First-principles data

DFT (r2SCAN) run on monoclinic Ni2Pt6Al (space group C2/m, monoclinic) finished: volume of the conventional unit cell = 255.1 Å³, number of atoms in the cell = 18
DFT (PBEsol) run on tetragonal Li2La4AgAuO4Se4 (space group I-42m, tetragonal) finished: unit cell volume = 598.4 Å³, number of formula units Z = 2
optB86b-vdW run on wurtzite MgO (space group P63mc) finished: unit cell volume (Z = 2) = 47.79 Å³, volume per atom = 11.95 Å³
Stillinger-Weber (force field) run on trigonal ordered Cd0.5Zn0.5Te (space group P3m1, trigonal) finished: unit cell volume (4 atoms) = 124.1 Å³, volume per atom = 31.02 Å³
DFT (r2SCAN) run on monoclinic Pr2CuGe6H3 (space group C2/m, monoclinic) finished: unit cell volume = 883.7 Å³, number of atoms in the cell = 48
MACE-MPA-0 (machine-learned potential) run on GeSb2S4 (space group I-4m2) finished: cell volume = 328.1 Å³, number of formula units Z = 2
DFT (PBEsol) run on orthorhombic Lu2Cu2SrPbS6 (space group Amm2, orthorhombic) finished: cell volume V (24 atoms) = 485.2 Å³
r2SCAN+SOC run on ScTaC2 (space group R-3m) finished: conventional cell volume (hexagonal axes, Z = 3) = 140.2 Å³
PET-MAD-S 1.6 (machine-learned potential) run on monoclinic ZnCdGa4Se8 (space group C2, monoclinic) finished: conventional cell volume = 705.4 Å³, number of formula units Z = 2
SevenNet-l3i5 (machine-learned potential) run on monoclinic HfZr3Ni2Ge2Si2 (space group Cm, monoclinic) finished: cell volume V (20 atoms) = 329.3 Å³
r2SCAN+rVV10 run on PGaO2S (space group P4mm) finished: unit cell volume (Z = 1) = 67.44 Å³
MACE-MPA-0 (machine-learned potential) run on MgCu5 (space group Cmmm) finished: volume of the unit cell = 155.4 Å³, number of atoms in the cell = 12, volume per atom = 12.95 Å³